Calculated properties

La3SbSe2 (space group P-3m1) by r2SCAN+rVV10 → ΔE_hull 8 meV per atom, cohesive energy 5.50 eV per atom, density of states at the Fermi level 0.45 per eV per atom, Sommerfeld constant without mass enhancement 6.36 mJ/(mol K²), ρ 6.37 g/cm³, formation enthalpy with spin-orbit coupling -2.021 eV per atom
Pt6ZnAl (space group P4/mmm) by r2SCAN → ΔE_hull 7 meV per atom, cohesive energy 5.44 eV per atom, density of states at the Fermi level 0.74 per eV per atom, Sommerfeld constant without mass enhancement 13.84 mJ/(mol K²), ρ 17.78 g/cm³, formation enthalpy with spin-orbit coupling -0.517 eV per atom
La2RhPd (space group Amm2) by r2SCAN → ΔE_hull 15 meV per atom, cohesive energy 5.17 eV per atom, density of states at the Fermi level 0.58 per eV per atom, Sommerfeld constant without mass enhancement 5.44 mJ/(mol K²), ρ 8.24 g/cm³
Cu1 Mn2 Zn9 (space group No. 2) by r2SCAN → ΔE_hull 58 meV per atom, cohesive energy 2.01 eV per atom, density of states at the Fermi level 0.36 per eV per atom, Sommerfeld constant without mass enhancement 10.2 mJ/(mol K²), ρ 7.65 g/cm³
Al1 Fe2 Mg1 Rh4 (space group No. 123) by r2SCAN → ΔE_hull 0.0 meV per atom, cohesive energy 5.15 eV per atom, density of states at the Fermi level 0.10 per eV per atom, Sommerfeld constant without mass enhancement 1.84 mJ/(mol K²), ρ 8.79 g/cm³
Ca3Au7Si4 (space group C2/m) by r2SCAN → ΔE_hull 41 meV per atom, cohesive energy 4.01 eV per atom, density of states at the Fermi level 0.31 per eV per atom, Sommerfeld constant without mass enhancement 10.1 mJ/(mol K²), ρ 10 g/cm³, formation enthalpy with spin-orbit coupling -0.543 eV per atom
Hf2Nb3Ge4 (space group P21/c) by r2SCAN → ΔE_hull 0.0 meV per atom, cohesive energy 5.97 eV per atom, density of states at the Fermi level 0.34 per eV per atom, Sommerfeld constant without mass enhancement 7.20 mJ/(mol K²), ρ 9.87 g/cm³, formation enthalpy with spin-orbit coupling -0.692 eV per atom
Pt8 Sn1 (space group No. 139) by r2SCAN → ΔE_hull 5 meV per atom, cohesive energy 5.58 eV per atom, density of states at the Fermi level 1.00 per eV per atom, Sommerfeld constant without mass enhancement 21.24 mJ/(mol K²), ρ 19.75 g/cm³, formation enthalpy with spin-orbit coupling -0.153 eV per atom
Ir1 Ru1 (space group No. 51) by r2SCAN → ΔE_hull 0.0 meV per atom, cohesive energy 6.76 eV per atom, density of states at the Fermi level 0.87 per eV per atom, Sommerfeld constant without mass enhancement 4.08 mJ/(mol K²), ρ 17.59 g/cm³, formation enthalpy with spin-orbit coupling -0.057 eV per atom
Au4 La5 Zn1 (space group No. 123) by r2SCAN → ΔE_hull 49 meV per atom, cohesive energy 4.22 eV per atom, density of states at the Fermi level 0.78 per eV per atom, Sommerfeld constant without mass enhancement 18.5 mJ/(mol K²), ρ 9.61 g/cm³, formation enthalpy with spin-orbit coupling -0.750 eV per atom
EuAs2O6 (space group P-31m) by r2SCAN → ΔE_hull 48 meV per atom, cohesive energy 4.67 eV per atom, density of states at the Fermi level 0.25 per eV per atom, Sommerfeld constant without mass enhancement 5.31 mJ/(mol K²), ρ 5.91 g/cm³
B8 Fe6 Nb7 (space group No. 175) by r2SCAN → ΔE_hull 65 meV per atom, cohesive energy 6.37 eV per atom, density of states at the Fermi level 0.31 per eV per atom, Sommerfeld constant without mass enhancement 15.3 mJ/(mol K²), ρ 7.78 g/cm³
Sc2Ta4C3P3 (space group C2/c) by r2SCAN → ΔE_hull 96 meV per atom, cohesive energy 7.06 eV per atom, density of states at the Fermi level 0.26 per eV per atom, Sommerfeld constant without mass enhancement 7.3 mJ/(mol K²), ρ 9.39 g/cm³, formation enthalpy with spin-orbit coupling -0.980 eV per atom
Co1 Cu1 Pd6 (space group No. 12) by r2SCAN → ΔE_hull 23 meV per atom, cohesive energy 4.18 eV per atom, density of states at the Fermi level 0.88 per eV per atom, Sommerfeld constant without mass enhancement 16.56 mJ/(mol K²), ρ 11.11 g/cm³
Ag4 Al7 (space group No. 12) by r2SCAN → ΔE_hull 17 meV per atom, cohesive energy 3.34 eV per atom, density of states at the Fermi level 0.30 per eV per atom, Sommerfeld constant without mass enhancement 7.8 mJ/(mol K²), ρ 5.74 g/cm³
Cr1 V6 W1 (space group No. 65) by r2SCAN → ΔE_hull 34 meV per atom, cohesive energy 4.93 eV per atom, density of states at the Fermi level 1.22 per eV per atom, Sommerfeld constant without mass enhancement 23.04 mJ/(mol K²), ρ 8.36 g/cm³, formation enthalpy with spin-orbit coupling 0.007 eV per atom